First-principles data

Within HSE06 with spin–orbit coupling, hole-type charge carriers in LiB2N2H11 (space group P2_1/c, monoclinic) is found to have a highest power factor over relaxation time (300 K) of 18 ×10¹⁰ W/(m K² s), a highest power factor over relaxation time (600 K) of 31 ×10¹⁰ W/(m K² s) and a highest power factor over relaxation time (900 K) of 36 ×10¹⁰ W/(m K² s).
Electrons in 4H-SnS2 (space group P63mc) was studied in r2SCAN with spin–orbit coupling, where its highest power factor over relaxation time (300 K) equals 9.6 ×10¹⁰ W/(m K² s), its highest power factor over relaxation time (600 K) equals 28 ×10¹⁰ W/(m K² s) and its highest power factor over relaxation time (900 K) equals 56 ×10¹⁰ W/(m K² s).
Within HSE06 with spin–orbit coupling, hole-type charge carriers in MgInF5 (space group C2/c, monoclinic) (remark: The holes are so heavy that they may hop rather than move in bands, which the calculation assumes) is found to have a highest power factor over relaxation time (300 K) of 13 ×10¹⁰ W/(m K² s), a highest power factor over relaxation time (600 K) of 16 ×10¹⁰ W/(m K² s) and a highest power factor over relaxation time (900 K) of 15 ×10¹⁰ W/(m K² s).
Electrons in Ba3WO6 (space group P-1) was studied in HSE06 with spin–orbit coupling, where its highest power factor over relaxation time (300 K) equals 9.3 ×10¹⁰ W/(m K² s), its highest power factor over relaxation time (600 K) equals 24 ×10¹⁰ W/(m K² s) and its highest power factor over relaxation time (900 K) equals 34 ×10¹⁰ W/(m K² s).
Hole-type charge carriers in cubic antiperovskite Ca3PN was studied in r2SCAN with spin–orbit coupling, where its highest power factor over relaxation time (300 K) equals 7.0 ×10¹⁰ W/(m K² s), its highest power factor over relaxation time (600 K) equals 19 ×10¹⁰ W/(m K² s) and its highest power factor over relaxation time (900 K) equals 34 ×10¹⁰ W/(m K² s).
Within r2SCAN with spin–orbit coupling, hole-type charge carriers in Ca4NF5 (space group Immm, orthorhombic) is found to have a highest power factor over relaxation time (300 K) of 18 ×10¹⁰ W/(m K² s), a highest power factor over relaxation time (600 K) of 26 ×10¹⁰ W/(m K² s) and a highest power factor over relaxation time (900 K) of 26 ×10¹⁰ W/(m K² s).
Within HSE06 with spin–orbit coupling, holes in Al2CS (space group P-4m2) is found to have a highest power factor over relaxation time (300 K) of 24 ×10¹⁰ W/(m K² s), a highest power factor over relaxation time (600 K) of 84 ×10¹⁰ W/(m K² s) and a highest power factor over relaxation time (900 K) of 140 ×10¹⁰ W/(m K² s).
Conduction electrons in K2B6H6 (space group Fm-3m, cubic) was studied in HSE06 with spin–orbit coupling, where its highest power factor over relaxation time (300 K) equals 17 ×10¹⁰ W/(m K² s), its highest power factor over relaxation time (600 K) equals 53 ×10¹⁰ W/(m K² s) and its highest power factor over relaxation time (900 K) equals 82 ×10¹⁰ W/(m K² s).
Within r2SCAN with spin–orbit coupling, holes in TlTmS2 (space group R-3m) is found to have a highest power factor over relaxation time (300 K) of 3.1 ×10¹⁰ W/(m K² s), a highest power factor over relaxation time (600 K) of 8.3 ×10¹⁰ W/(m K² s) and a highest power factor over relaxation time (900 K) of 15 ×10¹⁰ W/(m K² s).
Hole-type charge carriers in wurtzite-stannite Ag2ZnGeS4 was studied in HSE06 with spin–orbit coupling, where its highest power factor over relaxation time (300 K) equals 7.9 ×10¹⁰ W/(m K² s), its highest power factor over relaxation time (600 K) equals 23 ×10¹⁰ W/(m K² s) and its highest power factor over relaxation time (900 K) equals 35 ×10¹⁰ W/(m K² s).
Within r2SCAN with spin–orbit coupling, conduction electrons in CdGeO3 ilmenite (space group R-3, rhombohedral) is found to have a highest power factor over relaxation time (300 K) of 2.0 ×10¹⁰ W/(m K² s), a highest power factor over relaxation time (600 K) of 5.4 ×10¹⁰ W/(m K² s) and a highest power factor over relaxation time (900 K) of 9.8 ×10¹⁰ W/(m K² s).
Conduction electrons in Ge2TeSe (space group R-3m, rhombohedral) was studied in r2SCAN with spin–orbit coupling (remark: The undoped crystal's own electrons and holes change the coefficient by 10 μV/K or more up to 10¹⁸ per cm³ at 300 K, up to 10¹⁹ at 600 K and up to 10²⁰ at 900 K, and the second set's often at heavier doping and lower temperature too. Those values, of which some even have their sign reversed, hang on the gap, and on giving electrons and holes the same relaxation time. r2SCAN usually makes a gap too narrow. HSE06 gives these bands a gap of 0.44 eV), where its highest power factor over relaxation time (300 K) equals 120 ×10¹⁰ W/(m K² s), its highest power factor over relaxation time (600 K) equals 360 ×10¹⁰ W/(m K² s) and its highest power factor over relaxation time (900 K) equals 570 ×10¹⁰ W/(m K² s).